First-principles data

| Compound | Symmetry | Theory | Remark | Result |
|---|---|---|---|---|
| monoclinic Ga₂PAs | C2/m | PBEsol+D3 | - | cell volume 345.0 Å³; number of atoms in the cell 16 |
| epsilon-Cu3Sb | Pmmn | PBEsol | - | cell volume (8 atoms) 114.5 Å³ |
| Sc3CO2 | Fddd | r2SCAN | - | conventional cell volume 1112 Å³; number of formula units Z 16 |
| monoclinic Ga₂AlP₃ | Cm | WC | - | volume of the conventional unit cell (Z = 4) 493.8 Å³; volume per atom 20.58 Å³ |
| rhombohedral Zr₁₂PtC₈Bi₈ | R3̄m | r2SCAN | - | unit cell volume (hexagonal axes) 1717 Å³; number of atoms in the cell 87 |
| cubic Na₃SeH | Pm3̄m | r2SCAN | - | cell volume V (Z = 1) 91.02 Å³ |
| trigonal S | P3₁21 | SevenNet-0 (machine-learned potential) | doubtful: it relaxed to a cell whose proportions differ from the given one's by over 8% | unit cell volume 94.07 Å³; number of atoms in the cell 3 |
| tetragonal Zr₂MoAu | P4/mmm | HSE06 | - | unit-cell volume (Z = 1) 76.56 Å³; volume per atom 19.14 Å³ |
| tetragonal RbMnSe₂ | I4̄m2 | r2SCAN | - | volume of the conventional unit cell 227.3 Å³; number of atoms in the cell 8 |
| monoclinic Ta₃Nb₆Mo | P2₁/m | r2SCAN | - | conventional cell volume (20 atoms) 355.0 Å³ |
| monoclinic SnSb₃Se₆ | P2₁/m | r2SCAN+rVV10 | - | cell volume (20 atoms) 550.6 Å³ |
| tetragonal TaMo₇ | P4/mmm | PET-OMat-S (machine-learned potential) | - | conventional cell volume (8 atoms) 128.4 Å³ |
| TaNb3Co8Ga4 | Pm-3m | PBEsol | - | unit cell volume 203.1 Å³; number of atoms in the cell 16; volume per atom 12.69 Å³ |
| AuCd-type MoIr | - | r2SCAN | - | conventional cell volume (4 atoms) 58.90 Å³ |
| monoclinic Lu₂GaAlO₆ | Cm | PET-OMat-S+D3(BJ) (machine-learned potential) | - | cell volume V 234.0 Å³; number of formula units Z 2 |
| Ti2MoGe2Si4 | C222 | MACE-MPA-0 (machine-learned potential) | - | unit cell volume (Z = 2) 261.0 Å³ |